First-principles data

Experiment gives unstrained V2AlC (MAX phase, P63/mmc) a Sommerfeld coefficient of 9.08 mJ/(mol K²) (low-temperature heat capacity). With PBEsol+DMFT, we obtain for V$_2$AlC MAX phase (uniaxial strain ∥ [1$\bar{1}$00]: +1.5%) a linear specific heat coefficient γ of 6.832 mJ/(mol K²).

Calculations on trigonal InAuNiSn (#156) (+0.75% (11$\bar{2}$0) biaxial strain) with PBEsol+DMFT yield a linear specific heat coefficient γ of 5.836 mJ/(mol K²).

With PBEsol+DMFT, we obtain for the (100) tetragonal SrRhSn surface (#129) (9.0 Å slab) a linear specific heat coefficient γ of 4.020 mJ/(mol K²).

With PBEsol+DMFT, we obtain for orthorhombic CrWSi$_4$ (#22) a linear specific heat coefficient γ of 2.154 mJ/(mol K²).

Calculations on tetragonal RuAl$_2$ (#139) with PBEsol+DMFT yield a linear specific heat coefficient γ of 0.642 mJ/(mol K²).

With PBEsol+DMFT, we obtain for Ti3MoAl2 (Cmmm) a linear specific heat coefficient γ of 5.268 mJ/(mol K²).

With PBEsol+DMFT, we obtain for monoclinic CrRu$_2$Rh$_6$ (#12) (-1.2% (001) biaxial strain) a linear specific heat coefficient γ of 28.818 mJ/(mol K²).

With PBEsol+DMFT, we obtain for orthorhombic HfV$_2$C (#65) a linear specific heat coefficient γ of 8.184 mJ/(mol K²).

With PBEsol+DMFT, we obtain for orthorhombic TiAl$_3$ (#69) a linear specific heat coefficient γ of 4.492 mJ/(mol K²).

Calculations on tetragonal Nb$_3$B$_2$ (#127) with PBEsol+DMFT yield a linear specific heat coefficient γ of 3.355 mJ/(mol K²).

With PBEsol+DMFT, we obtain for V3W5 (Im-3m) a linear specific heat coefficient γ of 10.432 mJ/(mol K²).

In the lab, unstrained Pt0.5Ni0.5 (alloy, disordered fcc, Fm-3m) shows a Sommerfeld coefficient of 12.81 mJ/(mol K²) (polycrystal, disordered, low-temperature specific heat). Calculations on NiPt (R-3m) (on the lattice of RuPt) with PBEsol+DMFT yield a linear specific heat coefficient γ of 25.12 mJ/(mol K²).

With PBEsol+DMFT, we obtain for the (001) surface of Ta2Mo (P4/nmm) (9.8 Å film) a linear specific heat coefficient γ of 8.661 mJ/(mol K²).

Calculations on rhombohedral PtNiO$_2$ (#166) with PBEsol+DMFT (remark: not the ground state) yield a linear specific heat coefficient γ of 45.60 mJ/(mol K²).

Calculations on the (110) cubic HfIrCoIn surface (#216) (6.7 Å slab) with PBEsol+DMFT yield a linear specific heat coefficient γ of 11.180 mJ/(mol K²).

With PBEsol+DMFT, we obtain for NbVS4 (C2/m) a linear specific heat coefficient γ of 24.030 mJ/(mol K²).